Compound	Space group	Functional	Result
Sr₂OsGa	R3m	GAM	volume of the unit cell (hexagonal axes) 396.2 Å³; number of atoms in the cell 12
CaZn₃Cu₂	Cmmm	PBEsol	unit cell volume (Z = 2) 190.3 Å³
BaIn₂Te₄	Cccm	r2SCAN+rVV10	volume of the unit cell (Z = 4) 1057 Å³
BaGe₂	P3̄m1	r2SCAN+rVV10	volume of the unit cell 82.47 Å³; number of atoms in the cell 3